DFT results

Q: What does r2SCAN give for monoclinic Ba₈Au₂In in C2/m?
A: The net spin moment μ_S from a spin-orbit calculation is 0.21 μB per formula unit.

Q: What does r2SCAN give for hexagonal Sc₆PtSb₂ in P6̄2m?
A: The net spin moment μ_S from a spin-orbit calculation is 4.24 μB per formula unit.

Q: What does r2SCAN give for tetragonal Ca₂Rh₃PtAs₄ in P4̄m2?
A: The net spin moment μ_S from a spin-orbit calculation is 0.38 μB per formula unit.

Task: estimate the r²SCAN+U result for Ge2W9O27 in Cm.
Answer: net spin moment μ_S from a spin-orbit calculation 0.99 μB per formula unit

Q: What does r2SCAN give for Ni14GaSb in P4/mmm?
A: The net spin moment μ_S from a spin-orbit calculation is 7.46 μB per formula unit.

Q: What does r2SCAN give for monoclinic Y₄Au₂O in P2₁/m?
A: The net spin moment μ_S from a spin-orbit calculation is 0.25 μB per formula unit.

Task: estimate the r2SCAN result for hexagonal Zr₄AuC₂S in P6̄m2.
Answer: net spin moment μ_S from a spin-orbit calculation 0.47 μB per formula unit

Task: estimate the r2SCAN result for Ti5Fe4Pt in P4/mmm.
Answer: net spin moment μ_S from a spin-orbit calculation 2.07 μB per formula unit

Q: What does r²SCAN+rVV10 give for orthorhombic PbUS₃ in Pnma?
A: The net spin moment μ_S from a spin-orbit calculation is 1.89 μB per formula unit.

Task: estimate the r²SCAN+rVV10 result for orthorhombic La₃GeBi in Cmcm.
Answer: net spin moment μ_S from a spin-orbit calculation 0.98 μB per formula unit

Task: estimate the r2SCAN result for cubic Zr₄Ir₇Ga₆ in Im3̄m.
Answer: net spin moment μ_S from a spin-orbit calculation 0.00 μB per formula unit

Task: estimate the r²SCAN+U result for rhombohedral Ni₃Fe₂Sb(PO₄)₆ in R3.
Answer: net spin moment μ_S from a spin-orbit calculation 5.00 μB per formula unit

Q: What does r²SCAN+U give for triclinic Ca₃Mn₂SbO₉ in P1̄?
A: The net spin moment μ_S from a spin-orbit calculation is 7.00 μB per formula unit.

Q: What does r²SCAN+rVV10 give for Ba6Pd2Au in C2/m?
A: The net spin moment μ_S from a spin-orbit calculation is 0.47 μB per formula unit.

Q: What does r2SCAN give for cubic Pb₂Sb₂O₇ in Fd3̄m?
A: The net spin moment μ_S from a spin-orbit calculation is 0.22 μB per formula unit.

Q: What does r²SCAN+rVV10 give for monoclinic PaH₃F₉ in Cc?
A: The net spin moment μ_S from a spin-orbit calculation is 1.00 μB per formula unit.

Task: estimate the r2SCAN result for V5Cr4Au in P4/mmm.
Answer: net spin moment μ_S from a spin-orbit calculation 0.12 μB per formula unit

Task: estimate the r2SCAN result for monoclinic Fr₃(SO₄)₂ in C2/m.
Answer: net spin moment μ_S from a spin-orbit calculation 1.00 μB per formula unit

Task: estimate the r2SCAN result for Ba2PtRhO6 in C2/m.
Answer: net spin moment μ_S from a spin-orbit calculation 0.95 μB per formula unit

Q: What does r2SCAN give for triclinic Rb₂PaNp₃O₁₂ in P1?
A: The net spin moment μ_S from a spin-orbit calculation is 1.86 μB per formula unit.

Q: What does r²SCAN+rVV10 give for monoclinic Cs₃IBr in P2₁/m?
A: The net spin moment μ_S from a spin-orbit calculation is 0.41 μB per formula unit.

Q: What does r2SCAN give for monoclinic TaMnP in P2₁/m?
A: The net spin moment μ_S from a spin-orbit calculation is 0.62 μB per formula unit.

Q: What does r²SCAN+rVV10 give for tetragonal LaYBi in I4/mmm?
A: The net spin moment μ_S from a spin-orbit calculation is 0.49 μB per formula unit.

Task: estimate the r2SCAN result for trigonal KP₂TeO₈ in P3̄.
Answer: net spin moment μ_S from a spin-orbit calculation 1.00 μB per formula unit

Task: estimate the r2SCAN result for Np3PN6 in Cmc21.
Answer: net spin moment μ_S from a spin-orbit calculation 7.61 μB per formula unit

Q: What does r²SCAN+rVV10 give for monoclinic K₄Tl₃Br₈ in C2/m?
A: The net spin moment μ_S from a spin-orbit calculation is 0.25 μB per formula unit.